Ca2Pt4Zn3 (Cmce) was studied in DFT-r2SCAN, where its distance to the convex hull equals 33 meV/atom, its E<sub>coh</sub> per atom equals 4.30 eV/atom, its D(E<sub>F</sub>) equals 0.32 per eV per atom, its band value of the electronic specific heat coefficient equals 6.84 mJ/(mol K²), its calculated density equals 11.08 g/cm3 and its formation energy with SOC equals -0.785 eV/atom.
Within PBEsol+DMFT, B2 RuSi is found to have a Sommerfeld coefficient γ of 0.632 mJ/(mol K²).
Within r²SCAN+rVV10, amorphous Si50K30P15Na5 oxide (remark: a learned potential made the glass) is found to have a phonon entropy at 300 K of 2.27 k_B per atom and a ZPVE of 90.6 meV/atom.
Within PET-OMAD-S (machine-learned potential), MoRh (P4/mmm) is found to have a lowest optical-branch frequency at the BZ center (negative for an imaginary mode) of 156.7 cm-1, a coefficient of linear expansion at 300 K averaged over the three principal axes of 10.09 ×10⁻⁶ K⁻¹, a linear thermal expansion coefficient perpendicular to the c axis at 300 K of 9.543 ×10⁻⁶ K⁻¹, a c-axis coefficient of thermal expansion (CTE) at 300 K of 11.17 ×10⁻⁶ K⁻¹, a Gruneisen gamma at 300 K of 2.899 and a C<sub>p</sub> at 300 K of 48.48 J/(mol K).
MnV<sub>4</sub>O<sub>12</sub> (C2) was studied in r²SCAN+U, where its isochoric heat capacity C<sub>V</sub> at T = 50 K equals 53 J/(mol K), its isochoric heat capacity C<sub>V</sub> at T = 100 K equals 128 J/(mol K), its isochoric heat capacity C<sub>V</sub> at T = 200 K equals 238 J/(mol K), its isochoric heat capacity C<sub>V</sub> at T = 298 K equals 301 J/(mol K), its isochoric heat capacity C<sub>V</sub> at T = 600 K equals 379 J/(mol K) and its isochoric heat capacity C<sub>V</sub> at T = 1000 K equals 406 J/(mol K).
Within PBEsol+DMFT, CoPt<sub>4</sub>Ge<sub>3</sub> (I4/mmm) is found to have a Sommerfeld coefficient γ of 99.12 mJ/(mol K²).
Within DFT-r2SCAN, BaCu<sub>4</sub>As<sub>3</sub> (P4/mmm) is found to have a distance to the convex hull of 28 meV/atom, an E<sub>coh</sub> per atom of 3.66 eV/atom, a D(E<sub>F</sub>) of 0.41 per eV per atom, a band value of the electronic specific heat coefficient of 7.68 mJ/(mol K²) and a calculated density of 6.79 g/cm3.
La3Pd2Pt2Ge4 (Immm) was studied in DFT-r2SCAN, where its distance to the convex hull equals 57 meV/atom, its E<sub>coh</sub> per atom equals 5.27 eV/atom, its D(E<sub>F</sub>) equals 0.61 per eV per atom, its band value of the electronic specific heat coefficient equals 15.7 mJ/(mol K²), its calculated density equals 9.24 g/cm3 and its formation energy with SOC equals -0.999 eV/atom.